{"formula": "δ′-dititanium nitride", "sg": "No. 141", "xc": "DFT-r2SCAN", "imaginary part of the interband dielectric function at 0.5 eV": 38, "imaginary part of the interband dielectric function at 0.75 eV": 41, "imaginary part of the interband dielectric function at 1 eV": 38, "imaginary part of the interband dielectric function at 1.25 eV": 31, "imaginary part of the interband dielectric function at 1.5 eV": 28, "imaginary part of the interband dielectric function at 2 eV": 20}
{"formula": "PtAg3", "sg": "No. 221", "case": "Zn(Ag) center, 1 out of 24", "xc": "DFT-HSE06", "ΔE_sub [eV]": -0.94}
{"formula": "Na2SiO2(OH)2·4H2O", "sg": "No. 2", "xc": "r2SCAN+rVV10", "hole mass along an axis tilted 7° from [1−1−1] [m_0]": 17, "hole mass along an axis tilted 16° from [111] [m_0]": 27}
{"formula": "ZrSiSb2", "sg": "Pm", "xc": "DFT-r2SCAN", "imaginary part of the interband dielectric function at 3 eV": 27, "imaginary part of the interband dielectric function at 5 eV": 13}